compound	symmetry	case	functional	heat of formation [eV/atom]
Cr2IrSi2V3	Pmm2	-	DFT-r2SCAN	-0.47
barium monoferrite (BaFe2O4)	Cmc21	-	DFT-r2SCAN	-2.18
primitive tetragonal erbium rhodium boride	-	-	DFT-PBE	-0.59
CuHfTe3Tl	Cmcm	-	r²SCAN+rVV10	-0.62
ordered TbOBr0.25Cl0.75	P4mm	-	DFT-PBE	-3.04
Hf2ZrC3	P-3m1	-	PET-OMAD-S (machine-learned potential)	-0.98
bismuth metasilicate (Bi2SiO5)	Cmc21	-	DFT-r2SCAN	-1.99
B2 LuMg	Pm-3m	-	DFT-r2SCAN	-0.04
ThIrAl	Pnma	-	DFT-PBE	-0.94
potassium tetrabromoaluminate (KAlBr4)	I41/a	-	DFT-r2SCAN	-1.57
AuBeSc	P63/mmc	spin polarisation off	DFT-r2SCAN	-0.55
B2 LiMg	Pm-3m	-	LAK	-0.05
Co2NbP3	P-6m2	-	DFT-r2SCAN	-0.66
Ag2Gd	I4/mmm	-	DFT-PBE	-0.30
double perovskite Ca2FeOsO6	P21/c	-	DFT-r2SCAN	-2.25
AgTcTi2	P4/mmm	-	DFT-PBE	-0.27
AlBeMn2	Fm-3m	-	DFT-r2SCAN	-0.14
FeMnO8W2	P2/c	-	r²SCAN+U	-2.15
HgPd2Sb2	P21/m	spin polarisation off	r²SCAN+rVV10	-0.32
scandium monoselenide (ScSe)	P-6m2	-	DFT-r2SCAN	-1.77
LiMgFeF6	Cmmm	-	r²SCAN+U	-3.16
I6Pb2Pd	P21/c	-	r²SCAN+rVV10	-0.55
Fe3Sb2Ti2	R3m	-	DFT-r2SCAN	-0.22
1T-CNb2S2	-	-	r²SCAN+rVV10	-1.05